First-principles data

Calculations on bcc Bi with r2SCAN+rVV10 yield a ΔHf of 0.19 eV atom⁻¹.
Calculations on monoclinic VSbSe (space group C2/m) with r2SCAN+rVV10 yield a ΔHf of -0.50 eV atom⁻¹.
With DFT (r2SCAN), we obtain for orthorhombic Ti6TaZn5 (space group Immm) a ΔHf of -0.17 eV atom⁻¹.
Calculations on PbMgS2 (space group C2/m) with DFT (LDA) (remark: doubtful: it includes the strain energy of another functional's geometry) yield a ΔHf of -1.04 eV atom⁻¹.
With DFT (r2SCAN), we obtain for hexagonal LaNbB4 (space group P6/mmm) a ΔHf of -0.63 eV atom⁻¹.
With DFT (LDA), we obtain for Ba2Ru2O7 (space group Fd-3m) (remark: doubtful: it includes the strain energy of another functional's geometry) a ΔHf of -1.94 eV atom⁻¹.
Calculations on monoclinic Na3Y2PuSe6 (space group C2/m) with r2SCAN+rVV10 yield a ΔHf of -1.92 eV atom⁻¹.
With DFT (r2SCAN), we obtain for Cs3Hg2F7 (space group I4/mmm) a ΔHf of -2.32 eV atom⁻¹.
Calculations on tetragonal PbO (space group P4/n) with HSE06+D3 yield a ΔHf of -1.01 eV atom⁻¹. Experimentally, PbO (red, II, P4/nmm) has a formation enthalpy of -52.4 kcal/mol.
Calculations on monoclinic LiBaGa3N4 (space group P2/m) with DFT (r2SCAN) yield a ΔHf of -0.64 eV atom⁻¹.
With DFT (r2SCAN), we obtain for SrYPd10 (space group Pmmm) a ΔHf of -0.45 eV atom⁻¹.
With DFT (PBEsol), we obtain for BeAlSiPN2 (space group Cc) a ΔHf of -0.86 eV atom⁻¹.